Computed values

Sr2CdPAs [P2_1/m, no. 11] by HSE06 hybrid DFT → unit cell volume (Z = 2) 285.9 Å³
FePt3 [P4/mmm] by DFT (PBEsol) (remark: not the ground state) → volume of the conventional unit cell 56.77 Å³, number of formula units Z 1, volume per atom 14.19 Å³
CoPd [P-6m2, no. 187] by SevenNet-l3i5 (machine-learned potential) → conventional cell volume (Z = 1) 26.99 Å³
CoCu3 [R-3m] by PET-OMat-S (machine-learned potential) → conventional cell volume (hexagonal axes, 12 atoms) 138.5 Å³, volume per atom 11.55 Å³
TiGaCl6 [R3] by DFT-LDA → unit-cell volume (hexagonal axes, Z = 3) 525.7 Å³
InGa2AlSb4 [C2/m] by HSE06 hybrid DFT → unit cell volume (16 atoms) 396.2 Å³
Mg5Cd [P-62m, no. 189] by DFT (PBEsol) → conventional cell volume 129.6 Å³, number of atoms in the cell 6
In6Se5S [Cm, no. 8] by PET-OMat-S+D3(BJ) (machine-learned potential) → unit cell volume (Z = 2) 690.8 Å³, volume per atom 28.78 Å³
ordered CdSe0.5S0.5 [P4/mmm, no. 123] by DFT (PBE) → cell volume (4 atoms) 89.06 Å³, volume per atom 22.27 Å³
CaYAgIn [F-43m, no. 216] by OFR2 → unit-cell volume (16 atoms) 400.6 Å³
Ta2MoGa [P4/mmm] by r2SCAN meta-GGA → volume of the unit cell (4 atoms) 66.08 Å³
W2MoTe6 [Cm] by r2SCAN+rVV10 → volume of the unit cell (18 atoms) 465.8 Å³
rutile-type ZrO2 [P42/mnm] by r2SCAN meta-GGA → unit-cell volume (6 atoms) 77.16 Å³
1T-TiTe2 by PBE+D3 → cell volume (Z = 1) 75.54 Å³, volume per atom 25.18 Å³
BaAgNpO5 [C2/c] by r2SCAN meta-GGA → cell volume 568.0 Å³, number of formula units Z 4, volume per atom 17.75 Å³
Mg7Si2Bi2 [Fd-3m, no. 227] by r2SCAN meta-GGA → unit cell volume 2233 Å³, number of atoms in the cell 88, volume per atom 25.38 Å³
TaVP2 [P4/mmm, no. 123] by PET-OMat-S (machine-learned potential) (remark: not the ground state) → cell volume (4 atoms) 62.25 Å³, volume per atom 15.56 Å³
EuGe2-type CaSi2 [P-3m1, no. 164] by r2SCAN meta-GGA → cell volume (Z = 1) 64.45 Å³
orthorhombic KCN [Pmmn, no. 59] by PBE+D3 → unit-cell volume (Z = 2) 134.8 Å³, volume per atom 22.47 Å³
TiMoH4 [R-3m, no. 166] by r2SCAN meta-GGA → unit cell volume (hexagonal axes, 18 atoms) 127.4 Å³
Co2RuAl [Fm-3m] by r2SCAN meta-GGA → unit-cell volume (16 atoms) 197.8 Å³
Na3NbS4 [P-42_1c, no. 114] by r2SCAN+rVV10 → volume of the conventional unit cell (Z = 2) 359.8 Å³
MnO [P4/nmm, no. 129] by r2SCAN meta-GGA → volume of the unit cell (Z = 2) 47.12 Å³
LiSrAlSb2 [I-4m2, no. 119] by r2SCAN+rVV10 → cell volume 262.5 Å³, number of atoms in the cell 10, volume per atom 26.25 Å³